When K2InBiCl6 (space group R3) is calculated with DFT-HSE06, the volume of the conventional unit cell (hexagonal axes) is 1048 Å³, the number of atoms in the cell is 30 and the volume per atom is 34.92 Å³.